First-principles data

[r2SCAN+rVV10] monoclinic CsSbSe2 [P2_1/c, monoclinic]: mean Bader basin volume (Cs) = 38.3 Å³, mean Bader basin volume (Sb) = 27.4 Å³, mean Bader basin volume (Se) = 37.5 Å³
[r2SCAN] Ti4Mn3Cu [Pmmm]: field gradient Vzz (Cu) = -0.95 ×10²¹ V/m², field gradient's asymmetry (Cu) = 0.17, quadrupole coupling size (Cu) = 5.06 MHz, highest NQR line (Cu) = 2.54 MHz
[r2SCAN] orthorhombic intermetallic Y3Ni3In [Cmcm, orthorhombic]: states at the Fermi level = 0.74 per eV per atom
[HSE06 + SOC] tetragonal ZnBeO2 (zinc beryllium oxide) [I-42d, tetragonal], electron carriers: Seebeck coefficient at 900 K (doping 1e+18 per cm³) = -516 μV/K, Seebeck coefficient at 900 K (doping 1e+19 per cm³) = -320 μV/K, Seebeck coefficient at 900 K (doping 1e+20 per cm³) = -142 μV/K
[r2SCAN] orthorhombic intermetallic Mg6In5Al [Immm, orthorhombic]: plasma frequency = 8.61 eV, rms Fermi velocity = 13.1 ×10⁵ m/s, resistivity times mean free path = 9.12 ×10⁻¹⁶ Ω m², lowest plasma frequency = 8.04 eV, highest plasma frequency = 8.94 eV, resistivity times mean free path along best axis = 8.54 ×10⁻¹⁶ Ω m²
[r2SCAN+U] monoclinic LiCrGe2O6 [C2/c, monoclinic] (remark: has imaginary modes): most imaginary phonon frequency = -95 cm-1, highest phonon frequency = 951 cm-1, highest longitudinal phonon frequency at gamma = 949 cm-1
[r2SCAN] triclinic CuSeO4·H2O [P-1, triclinic], at T = 300 K: median speed (heat carriers along the worst direction) = 1.3 km/s, median lifetime (heat carriers along the worst direction) = 6.3 ps
[r2SCAN + SOC] tetragonal intermetallic Ta4MoFe [P4/mmm, tetragonal]: magnetic anisotropy constant = 1.52 MJ/m³, magnetic anisotropy energy = 0.93 meV per magnetic atom